According to PBE+U, calcite-type iron carbonate has a unit-cell volume (hexagonal axes, Z = 6) of 306.3 Å³. According to BEEF-vdW, orthorhombic Al4RhRu3 [#65] has a cell volume V of 217.8 Å³ and a number of formula units Z of 2.